Within r2SCAN with HSE06 band edges, N on O's site in LaRhO3 [Pnma] (site 8d at 0.2 0.55 0.7) is found to have a spectral width of the emission at T = 300 K (h⁺ capture, initial q = -1) of 0.35 eV. Ag vacancy in CsAgO [I4/mmm] was studied in r2SCAN+rVV10 with HSE06 band edges, where its full width at half maximum of the emission band at 300 K for electron capture at charge 0 equals 0.36 eV. Within r2SCAN with HSE06 band edges, the La_Ba defect in Ba₄PtTi₂O₁₀ [No. 64] (8f site at (0, 0.03, 0.36)) is found to have a spectral width of the emission at T = 300 K (h⁺ capture, initial q = -1) of 0.66 eV. The V_O defect in Mg₆CdZnO₈ [No. 123] (Wyckoff 2f, x = 0, y = 0.5, z = 0) was studied in r2SCAN with HSE06 band edges (remark: further charges may be stable), where its full width at half maximum of the emission band at 300 K for electron capture at charge +1 equals 0.61 eV. The In_Nb defect in InNbO₄ [No. 13] was studied in r2SCAN with HSE06 band edges (remark: further charges may be stable), where its full width at half maximum of the emission band at 300 K for electron capture at charge -1 equals 0.60 eV. Interstitial Li in LiScO2 [I41/amd] was studied in r2SCAN with HSE06 band edges (remark: further charges may be stable), where its spectral width of the emission at T = 300 K (h⁺ capture, initial q = 0) equals 0.65 eV. Within r2SCAN with HSE06 band edges, the P_N defect in CaCN₂ [No. 166] (remark: further charges may be stable) is found to have a full width at half maximum of the emission band at 300 K for electron capture at charge +1 of 0.59 eV. Within r2SCAN with HSE06 band edges, the Mg_Al defect in CaAl₂SiO₆ [No. 9] (Wyck. 4a, frac. coords. 0.01 0.41 0.52) is found to have a full width at half maximum of the emission band at 300 K for electron capture at charge 0 of 0.67 eV. The Br_S defect in Zn₂P₂S₆ [No. 12] (8j site at (0.25, 0.33, 0.25)) was studied in r2SCAN+rVV10 with HSE06 band edges (remark: further charges may be stable), where its spectral width of the emission at T = 300 K (h⁺ capture, initial q = -1) equals 0.46 eV. Within r2SCAN with HSE06 band edges, the Li_Ca defect in orthorhombic CaZrO₃ [No. 62] is found to have a full width at half maximum of the emission band at 300 K for electron capture at charge 0 of 0.68 eV. Within r2SCAN with HSE06 band edges, the Si_B defect in MgCoBO₄ [No. 62] is found to have a spectral width of the emission at T = 300 K (h⁺ capture, initial q = 0) of 0.51 eV. The Ti_V defect in V₂O₃(SeO₃)₂ [No. 14] (atomic position 4e: 0.39, 0.13, 0.63) was studied in r2SCAN+rVV10 with HSE06 band edges, where its full width at half maximum of the emission band at 300 K for electron capture at charge 0 equals 0.63 eV. Mn on Si's site in 3C-SiC [F-43m] was studied in r2SCAN with HSE06 band edges, where its spectral width of the emission at T = 300 K (h⁺ capture, initial q = 0) equals 0.39 eV. Within r2SCAN+rVV10 with HSE06 band edges, the F_O defect in TiSnO₃ [No. 11] (atomic position 2e: 0.81, 0.25, 0.33) is found to have a spectral width of the emission at T = 300 K (h⁺ capture, initial q = 0) of 0.52 eV. The Fe_Sb defect in SbO(AsO₄) [No. 19] was studied in r2SCAN with HSE06 band edges, where its spectral width of the emission at T = 300 K (h⁺ capture, initial q = -1) equals 0.62 eV. Within r2SCAN+rVV10 with HSE06 band edges, N on S's site in ScInS3 [Cmc21] (site 4a at 0 0.39 0.68) (remark: further charges may be stable) is found to have a full width at half maximum of the emission band at 300 K for electron capture at charge 0 of 0.44 eV.